Computed values

compound, symmetry, case, functional, remark, result
La3SbO3, C2/m, electrons, r2SCAN+SOC, "The undoped crystal's own electrons and holes change the coefficient by 10 μV/K or more up to 10¹⁹ per cm³ at 900 K, and the second set's often at heavier doping and lower temperature too. Those values, of which some even have their sign reversed, hang on the gap, and on giving electrons and holes the same relaxation time. r2SCAN usually makes a gap too narrow. HSE06 gives these bands a gap of 1.26 eV", Seebeck coefficient at 300 K (doping 1e+18 per cm³) -597 μV/K; Seebeck coefficient at 300 K (doping 1e+19 per cm³) -400 μV/K; Seebeck coefficient at 300 K (doping 1e+20 per cm³) -211 μV/K; Seebeck coefficient at 300 K (doping 1e+21 per cm³) -77 μV/K
O5Se2Ti2Y2, "I4/mmm, no. 139", free holes, r2SCAN+SOC, "The undoped crystal's own electrons and holes change the coefficient by 10 μV/K or more up to 10¹⁹ per cm³ at 600 K and up to 10²⁰ at 900 K, and the second set's often at heavier doping and lower temperature too. Those values, of which some even have their sign reversed, hang on the gap, and on giving electrons and holes the same relaxation time. r2SCAN usually makes a gap too narrow. HSE06 gives these bands a gap of 1.13 eV", Seebeck coefficient at 300 K (doping 1e+18 per cm³) 476 μV/K; Seebeck coefficient at 300 K (doping 1e+19 per cm³) 278 μV/K; Seebeck coefficient at 300 K (doping 1e+20 per cm³) 89 μV/K; Seebeck coefficient at 300 K (doping 1e+21 per cm³) 66 μV/K
Ba2S2Se2Zr, "I4/mmm, no. 139", free holes, r2SCAN+SOC, "The undoped crystal's own electrons and holes change the coefficient by 10 μV/K or more up to 10¹⁸ per cm³ at 600 K and up to 10¹⁹ at 900 K, and the second set's often at heavier doping and lower temperature too. Those values, of which some even have their sign reversed, hang on the gap, and on giving electrons and holes the same relaxation time. r2SCAN usually makes a gap too narrow. HSE06 gives these bands a gap of 1.03 eV", Seebeck coefficient at 300 K (doping 1e+18 per cm³) 515 μV/K; Seebeck coefficient at 300 K (doping 1e+19 per cm³) 325 μV/K; Seebeck coefficient at 300 K (doping 1e+20 per cm³) 183 μV/K; Seebeck coefficient at 300 K (doping 1e+21 per cm³) 76 μV/K
CdZnTe2, Cm, holes, HSE06+SOC, -, Seebeck coefficient at 300 K (doping 1e+18 per cm³) 404 μV/K; Seebeck coefficient at 300 K (doping 1e+19 per cm³) 226 μV/K; Seebeck coefficient at 300 K (doping 1e+20 per cm³) 109 μV/K; Seebeck coefficient at 300 K (doping 1e+21 per cm³) 28 μV/K
SrBiO2I, Cmcm, electrons, HSE06+SOC, -, Seebeck coefficient at 300 K (doping 1e+18 per cm³) -579 μV/K; Seebeck coefficient at 300 K (doping 1e+19 per cm³) -381 μV/K; Seebeck coefficient at 300 K (doping 1e+20 per cm³) -185 μV/K; Seebeck coefficient at 300 K (doping 1e+21 per cm³) -34 μV/K
tin(II) oxide carbodiimide, "Pccn, no. 56", free holes, HSE06+SOC, -, Seebeck coefficient at 300 K (doping 1e+18 per cm³) 433 μV/K; Seebeck coefficient at 300 K (doping 1e+19 per cm³) 240 μV/K; Seebeck coefficient at 300 K (doping 1e+20 per cm³) 86 μV/K; Seebeck coefficient at 300 K (doping 1e+21 per cm³) 24 μV/K
Ga4O8Ti, "C2/m, no. 12", electron carriers, HSE06+SOC, -, Seebeck coefficient at 300 K (doping 1e+18 per cm³) -593 μV/K; Seebeck coefficient at 300 K (doping 1e+19 per cm³) -398 μV/K; Seebeck coefficient at 300 K (doping 1e+20 per cm³) -225 μV/K; Seebeck coefficient at 300 K (doping 1e+21 per cm³) -82 μV/K
Cs3HO8Se2 phase III, -, free holes, HSE06+SOC, "The holes are so heavy that they may hop rather than move in bands, which the calculation assumes", Seebeck coefficient at 300 K (doping 1e+18 per cm³) 783 μV/K; Seebeck coefficient at 300 K (doping 1e+19 per cm³) 585 μV/K; Seebeck coefficient at 300 K (doping 1e+20 per cm³) 387 μV/K; Seebeck coefficient at 300 K (doping 1e+21 per cm³) 190 μV/K
BaPdTe, I41md, electrons, HSE06+SOC, -, Seebeck coefficient at 300 K (doping 1e+18 per cm³) -661 μV/K; Seebeck coefficient at 300 K (doping 1e+19 per cm³) -464 μV/K; Seebeck coefficient at 300 K (doping 1e+20 per cm³) -273 μV/K; Seebeck coefficient at 300 K (doping 1e+21 per cm³) -115 μV/K
BaSb3, C2/m, holes, HSE06+SOC, -, Seebeck coefficient at 300 K (doping 1e+18 per cm³) 6 μV/K; Seebeck coefficient at 300 K (doping 1e+19 per cm³) 6 μV/K; Seebeck coefficient at 300 K (doping 1e+20 per cm³) 7 μV/K; Seebeck coefficient at 300 K (doping 1e+21 per cm³) 7 μV/K
PtSiSr, "P2_13, no. 198", free holes, HSE06+SOC, -, Seebeck coefficient at 300 K (doping 1e+18 per cm³) 6 μV/K; Seebeck coefficient at 300 K (doping 1e+19 per cm³) 6 μV/K; Seebeck coefficient at 300 K (doping 1e+20 per cm³) 6 μV/K; Seebeck coefficient at 300 K (doping 1e+21 per cm³) 7 μV/K
CdF6Sn, "R-3, no. 148", free holes, HSE06+SOC, -, Seebeck coefficient at 300 K (doping 1e+18 per cm³) 776 μV/K; Seebeck coefficient at 300 K (doping 1e+19 per cm³) 577 μV/K; Seebeck coefficient at 300 K (doping 1e+20 per cm³) 379 μV/K; Seebeck coefficient at 300 K (doping 1e+21 per cm³) 183 μV/K
AlCu2InSSe3, "P1, no. 1", electron carriers, HSE06+SOC, -, Seebeck coefficient at 300 K (doping 1e+18 per cm³) -259 μV/K; Seebeck coefficient at 300 K (doping 1e+19 per cm³) -97 μV/K; Seebeck coefficient at 300 K (doping 1e+20 per cm³) -27 μV/K
Ge3O9Sb2, "P6_3/m, no. 176", free holes, HSE06+SOC, -, Seebeck coefficient at 300 K (doping 1e+18 per cm³) 551 μV/K; Seebeck coefficient at 300 K (doping 1e+19 per cm³) 354 μV/K; Seebeck coefficient at 300 K (doping 1e+20 per cm³) 169 μV/K
Cs2LiO4V, "Cmc2_1, no. 36", electron carriers, r2SCAN+SOC, "The electrons are so heavy that they may hop rather than move in bands, which the calculation assumes", Seebeck coefficient at 300 K (doping 1e+18 per cm³) -745 μV/K; Seebeck coefficient at 300 K (doping 1e+19 per cm³) -546 μV/K; Seebeck coefficient at 300 K (doping 1e+20 per cm³) -349 μV/K; Seebeck coefficient at 300 K (doping 1e+21 per cm³) -159 μV/K
InGa3As4, P-43m, electrons, r2SCAN+SOC, "The undoped crystal's own electrons and holes change the coefficient by 10 μV/K or more up to 10¹⁸ per cm³ at 900 K, and the second set's often at heavier doping and lower temperature too. Those values hang on the gap, and on giving electrons and holes the same relaxation time. r2SCAN usually makes a gap too narrow. HSE06 gives these bands a gap of 0.89 eV", Seebeck coefficient at 300 K (doping 1e+18 per cm³) -122 μV/K; Seebeck coefficient at 300 K (doping 1e+19 per cm³) -40 μV/K
GaInSe2Te2Zn, "P1, no. 1", electron carriers, HSE06+SOC, -, Seebeck coefficient at 300 K (doping 1e+18 per cm³) -264 μV/K; Seebeck coefficient at 300 K (doping 1e+19 per cm³) -100 μV/K; Seebeck coefficient at 300 K (doping 1e+20 per cm³) -57 μV/K
AuCsS, "Cmcm, no. 63", free holes, HSE06+SOC, -, Seebeck coefficient at 300 K (doping 1e+18 per cm³) 528 μV/K; Seebeck coefficient at 300 K (doping 1e+19 per cm³) 332 μV/K; Seebeck coefficient at 300 K (doping 1e+20 per cm³) 154 μV/K; Seebeck coefficient at 300 K (doping 1e+21 per cm³) 56 μV/K
O12TeY6, "R-3, no. 148", free holes, r2SCAN+SOC, -, Seebeck coefficient at 300 K (doping 1e+18 per cm³) 771 μV/K; Seebeck coefficient at 300 K (doping 1e+19 per cm³) 573 μV/K; Seebeck coefficient at 300 K (doping 1e+20 per cm³) 375 μV/K; Seebeck coefficient at 300 K (doping 1e+21 per cm³) 180 μV/K
Bi2Ca2O2S3, "C2/m, no. 12", electron carriers, HSE06+SOC, -, Seebeck coefficient at 300 K (doping 1e+18 per cm³) -613 μV/K; Seebeck coefficient at 300 K (doping 1e+19 per cm³) -415 μV/K; Seebeck coefficient at 300 K (doping 1e+20 per cm³) -218 μV/K; Seebeck coefficient at 300 K (doping 1e+21 per cm³) -37 μV/K
Cd5Te4S, R3m, holes, r2SCAN+SOC, "The undoped crystal's own electrons and holes change the coefficient by 10 μV/K or more up to 10¹⁸ per cm³ at 600 K and up to 10¹⁹ at 900 K, and the second set's often at heavier doping and lower temperature too. Those values hang on the gap, and on giving electrons and holes the same relaxation time. r2SCAN usually makes a gap too narrow. HSE06 gives these bands a gap of 0.84 eV", Seebeck coefficient at 300 K (doping 1e+18 per cm³) 367 μV/K; Seebeck coefficient at 300 K (doping 1e+19 per cm³) 176 μV/K; Seebeck coefficient at 300 K (doping 1e+20 per cm³) 52 μV/K
AsIn3Te3, "Cm, no. 8", free holes, HSE06+SOC, -, Seebeck coefficient at 300 K (doping 1e+18 per cm³) 426 μV/K; Seebeck coefficient at 300 K (doping 1e+19 per cm³) 243 μV/K; Seebeck coefficient at 300 K (doping 1e+20 per cm³) 112 μV/K; Seebeck coefficient at 300 K (doping 1e+21 per cm³) 23 μV/K
InS4Sb, "P2/m, no. 10", free holes, r2SCAN+SOC, "The undoped crystal's own electrons and holes change the coefficient by 10 μV/K or more up to 10¹⁸ per cm³ at 600 K and up to 10¹⁹ at 900 K, and the second set's often at heavier doping and lower temperature too. Those values, of which some even have their sign reversed, hang on the gap, and on giving electrons and holes the same relaxation time. r2SCAN usually makes a gap too narrow. HSE06 gives these bands a gap of 1.13 eV", Seebeck coefficient at 300 K (doping 1e+18 per cm³) 540 μV/K; Seebeck coefficient at 300 K (doping 1e+19 per cm³) 343 μV/K; Seebeck coefficient at 300 K (doping 1e+20 per cm³) 160 μV/K; Seebeck coefficient at 300 K (doping 1e+21 per cm³) 45 μV/K
CdIn2Se4, I-42m, holes, HSE06+SOC, -, Seebeck coefficient at 300 K (doping 1e+18 per cm³) 438 μV/K; Seebeck coefficient at 300 K (doping 1e+19 per cm³) 260 μV/K; Seebeck coefficient at 300 K (doping 1e+20 per cm³) 138 μV/K; Seebeck coefficient at 300 K (doping 1e+21 per cm³) 49 μV/K